Task: estimate the r2SCAN result for Fe6Sn6Tm (P6/mmm) (remark: 4f moments left out).
Answer: logarithmic derivative of the magnetic moment with respect to volume 0.75 and bulk modulus −V(∂P/∂V) 104 GPa

Q: What does r2SCAN give for KLiO6P2 (P21/c)?
A: The formation energy relative to the convex hull is 9 meV per atom, the cohesion energy is 5.08 eV/atom and the calculated density is 2.44 g/cm³.

Q: What does r2SCAN give for Fe2O5Sr3 (Immm)?
A: The calculated density is 5.22 g/cm³, the formation energy ΔE_cp relative to the most competing phases is 49 meV per atom and the cohesion energy is 5.28 eV/atom.

Task: estimate the r2SCAN+rVV10 result for amorphous Ge22Si14Se52Te12 (remark: a learned potential made the glass).
Answer: mass density (ρ) 4.10 g/cm³

Task: estimate the r2SCAN+rVV10 result for an Ia-3 Dy2O3 (110)/I23 Bi12GeO20 (110) stack.
Answer: interface separation energy 1.32 J/m^2, shortest distance across the interface 2.18 angstrom and interfacial dipole -0.67 eV

Q: What does r2SCAN give for Ce3Tl5 (Cmcm)?
A: The D(E_F) is 0.70 per eV per atom.

Task: estimate the LDA result for niobium digermanide (Pnma).
Answer: density of electronic states g(E) within roughly 0.4 eV on either side of the Fermi level 0.569 states/eV per atom

Q: What does r2SCAN+rVV10 give for a Fm-3m Cu (100)/Fd-3m PrPt2 (100) stack?
A: The interface separation energy is 3.07 J/m^2, the shortest distance across the interface is 2.52 angstrom and the contact potential difference V_CPD is 0.397 eV.

Q: What does PBEsol give for germanium (P42/mnm) (remark: without LO-TO splitting)?
A: The highest phonon wavenumber at q = 0 (without LO–TO splitting) is 288 1/cm.
In the lab, Ge (diamond, Fd-3m) shows a highest zone-centre phonon of 300.7 cm⁻¹ (single crystal, 298 K, Raman scattering).

Q: What does r2SCAN+U give for MnPuF6·3H2O (Cc)?
A: The calculated band gap E_g is 0.91 eV.

Q: What does r2SCAN give for N8Ni3Sr8 (C2/m)?
A: The m_e*[010] is 2.2 m_e, the m_e* (13° from [10−1]) is 31 m_e and the m_e* at 33° from the ab-plane normal is 42 m_e.

Task: estimate the HSE06 result for GaRh2Zn (P4/mmm).
Answer: formation enthalpy -0.83 eV/atom